At the r2SCAN shifted to the HSE06 gap level, TaAlPtO6 (P42nm, #102) shows a refractive index at long wavelengths of 2.29, an electronic permittivity of 5.26, a refractive index at 589 nm of 2.38, a birefringence at long wavelengths of 0.144, a birefringence at 589 nm of 0.156 and a Abbe number of 20.

At the DFT (r2SCAN) level, monazite-(Nd) (neodymium phosphate) shows a strongest infrared line of 1027 cm-1, a strongest infrared line's intensity of 868 km/mol, a total infrared intensity of 4561 km/mol and a highest polar longitudinal frequency of 1176 cm-1.

According to DFT (PBEsol), Lu4Ba3O9 (R3, #146) (+2.4% biaxial strain in the (10-10) plane, other dimensions held) (remark: doubtful: two programs disagree under PBEsol) has an energy relative to the unstrained cell of 14.92 meV/atom.

At the r2SCAN+rVV10 with HSE06 band edges level, GaP(110) grown on zinc-blende BN(110) shows a valence offset (film less substrate) of 1.62 eV and a conduction offset (film less substrate) of -1.96 eV.

According to DFT (r2SCAN), Al4Ir2Fe (R-3m, #166) has a mean Bader charge (Fe) of 0.01 e, a mean Bader charge (Ir) of -4.07 e and a mean Bader charge (Al) of 2.03 e.

At the DD-RSH-CAM level, In on Zr's site in HfZrO4 (Cmmm) (remark: further charges may be stable) shows an emission width at 300 K (electron capture at charge 0) of 0.76 eV.

According to DFT (r2SCAN), NiAsP (Pmn21) has a bulk modulus of 138 GPa.

According to r2SCAN+rVV10, a film of YPtSb(100) on Xe(100) has a work of separation of 0.199 J/m², a shortest distance across of 3.54 Å and an interface dipole of 0.666 eV.

According to DFT (r2SCAN), UAg2LiS4 (P2/m, #10) has a hole mass (at 19° from a) of 0.28 m_e, a hole mass (along b) of 1.0 m_e and a hole mass (at 19° from the normal to the ab plane) of 1.1 m_e.

At the hybrid DFT (HSE06) level, thallium niobate (TlNbO3) (R3m, #160) shows a volume of 13.9 Å³ per atom.

At the DFT (r2SCAN) level, Tb5Au2Sb (I4/mcm) shows an absorption of a small sphere in water (400 to 700 nm) of 24 μm²/μm³ and an absorption of a small sphere in water (700 to 1350 nm) of 6.3 μm²/μm³.

According to DFT (r2SCAN), AlWGe (I4mm, #107) has an electrons per atom (filled shells, Ge 4p) of 2.8 and a band centre from the Fermi level (filled shells, Ge 4p) of -3.80 eV.